First-principles data

We ran r²SCAN+rVV10 on amorphous Sn58Ga35In7 oxide (remark: a learned potential made the glass) and found that its electronic dielectric constant is 4.08 and its static dielectric constant is 13.3.
When amorphous Si61Y39 oxide is calculated with r²SCAN+rVV10 (remark: a learned potential made the glass), the electronic dielectric constant is 2.87 and the static dielectric constant is 9.53.